DFT results

Cd₂MgTe₆Zn₃ (P1, #1) / PET-OMat-S (machine-learned potential) / volume of the unit cell (Z = 1): 390.1 Å³
boric oxide (R3̄c, #167) / r²SCAN+rVV10 / volume of the conventional unit cell (hexagonal axes): 287.9 Å³ / number of atoms in the cell: 30 / volume per atom: 9.597 Å³
CdCsF₆Sc (P312, #149) / PET-MAD-S 1.6 (machine-learned potential) / unit cell volume: 182.3 Å³ / number of atoms in the cell: 9
LiPd (P6̄m2, #187) / revTPSS / unit cell volume (2 atoms): 27.24 Å³
Ti2MoC (C2/m) / DFT (PBEsol) / volume of the unit cell: 103.3 Å³ / number of atoms in the cell: 8 / volume per atom: 12.91 Å³
O₄SiSn (P2₁, #4) / DFT (PBE) / volume of the unit cell: 224.5 Å³ / number of formula units Z: 2
Hf₂SSe₂Te (P3m1, #156) / DFT-LDA / cell volume V: 144.9 Å³ / number of formula units Z: 1
Cl₆H₃K₂Na (C2/m, #12) / HSE06 hybrid DFT / volume of the unit cell (Z = 2): 686.0 Å³ / volume per atom: 28.58 Å³
Cs₃LaS₆Y₂ (C2/m, #12) / r²SCAN+rVV10 / volume of the conventional unit cell: 716.6 Å³ / number of formula units Z: 2
Cu3Au-type Pt₃Zn / DFT (PBEsol) / volume of the conventional unit cell: 58.20 Å³ / number of formula units Z: 1
disodium octaborate (P2₁/c, #14) / revPBE (remark: it relaxed far from the starting structure) / cell volume V (92 atoms): 1090 Å³
O₄SbTl₅ (P2/m, #10) / optB86b-vdW / unit cell volume (Z = 1): 205.9 Å³